DFT results

Calculations on the 193Ir Mössbauer spectrum of Hf2RhIrBi2 in Pm with r2SCAN meta-GGA yield a ⟨δ⟩ relative to Ir metal of 0.41 mm/s.
With r2SCAN+rVV10, we obtain for C6H14Cl2MnN2O4 in P21, No. 4 a mean Bader effective charge QB of N of -1.33 e, a mean Bader effective charge QB of H of 0.26 e, a mean Bader effective charge QB of Mn of 1.53 e, a mean Bader effective charge QB of C of 0.67 e, a mean Bader effective charge QB of O of -1.24 e and a mean Bader effective charge QB of Cl of -0.76 e.
With r2SCAN meta-GGA, we obtain for Ti3Pd4Au2 in P-1 a minimum Ti–Pd interatomic distance of 2.65 angstrom and a minimum Ti–Au interatomic distance of 2.75 angstrom.
With r2SCAN+rVV10, we obtain for Rb2Eu2SbAs in P4mm, No. 99 a μ_0M_s of 0.68 T.
Calculations on BaB2S3O13 in Pnma, No. 62 (300 K) with r2SCAN meta-GGA yield an upper cut-off frequency enclosing 50% of the integrated spectral thermal conductivity κ(ω) of 53 1/cm.
With r2SCAN meta-GGA, we obtain for hexagonal close-packed aluminium (at 5 GPa) a theoretical density of 2.952 g/cm³, a nearest-neighbor distance averaged over all atoms of 2.774 angstrom and a minimum nearest-neighbour distance for Al of 2.774 angstrom. When Al (phase not stated) at ambient pressure is measured, the density is 2.7 g/cm³ (293 K, cubic).
Calculations on TiW3B4 in Pmm2, No. 25 with r2SCAN meta-GGA yield a D(EF) with spin-orbit interaction of 0.34 per eV per atom and a binding energy per atom relative to free atoms (SOC included) of 7.11 eV per atom.
Calculations on Be8PbSn7As12P4 in P1, No. 1 with r2SCANh yield a net magnetic moment μ of 0.0 Bohr magnetons per atom.